First-principles data

DFT-PBEsol run on MnNi5 (space group #189) finished: volume of the unit cell (6 atoms) = 63.98 Å³
PET-MAD-S 1.6 (machine-learned potential) run on Ra4TeSH4 (space group #65) finished: volume of the unit cell = 565.0 Å³, number of atoms in the cell = 20, volume per atom = 28.25 Å³
DFT-r2SCAN run on Mg2Zn2SiN4 (space group #61) finished: volume of the conventional unit cell = 828.0 Å³, number of formula units Z = 8, volume per atom = 11.50 Å³
DFT-r2SCAN run on TaPtAl (space group F-43m) finished: conventional cell volume (Z = 4) = 219.7 Å³
DFT-PBEsol run on BaSrCaPbSe4 (space group #1) (remark: doubtful: it relaxed to a cell whose proportions differ from the given one's by over 8%) finished: unit cell volume = 714.1 Å³, number of atoms in the cell = 24
TM run on HfNi4Cd (space group #216) finished: volume of the unit cell = 312.5 Å³, number of formula units Z = 4, volume per atom = 13.02 Å³
DFT-r2SCAN run on Pd5Si3 (space group Cmmm) finished: cell volume (16 atoms) = 227.4 Å³
DFT-r2SCAN run on Cd3ZnS3Se (space group #123) finished: unit cell volume = 161.0 Å³, number of atoms in the cell = 8, volume per atom = 20.13 Å³
r²SCAN+D3 run on CsErZnSe3 (space group #63) finished: volume of the conventional unit cell = 700.8 Å³, number of atoms in the cell = 24, volume per atom = 29.20 Å³
DFT-r2SCAN run on Rb2PrGdO4 (space group #164) finished: unit cell volume (8 atoms) = 147.9 Å³, volume per atom = 18.49 Å³
SevenNet-0 (machine-learned potential) run on Ag2InAu (space group #123) finished: unit-cell volume (4 atoms) = 75.74 Å³
DFT-r2SCAN run on InGa3P4 (space group #156) finished: volume of the unit cell = 172.7 Å³, number of formula units Z = 1
DFT-PBE run on PrFeSi2 (space group #63) finished: volume of the conventional unit cell = 282.9 Å³, number of atoms in the cell = 16
RPBE run on monticellite (CaMgSiO4) (space group Pnma) finished: unit-cell volume = 363.2 Å³, number of atoms in the cell = 28, volume per atom = 12.97 Å³
MACE-MPA-0 (machine-learned potential) run on TiPdNiAl (space group F-43m) finished: cell volume V (Z = 4) = 224.8 Å³, volume per atom = 14.05 Å³
DFT-PBE run on Ni2GeSi (space group P21) finished: unit cell volume = 99.56 Å³, number of formula units Z = 2, volume per atom = 12.45 Å³